formula & symmetry & case & method & gaps to the conduction edge at other points (near k = (0.23, 0, −0.4)) [eV] & gaps to the conduction edge at other points (zone-boundary point k = (0, 0.5, 0)) [eV] & gaps to the conduction edge at other points (near k = (0.04, 0.5, −0.13)) [eV] & gaps to the conduction edge at other points (near k = (0.27, 0.5, −0.36)) [eV] \\
\hline
InTa0.5Nb0.5O4 & P2/c & random alloy & HSE & 5.06 & 5.07 & 5.10 & 5.21 \\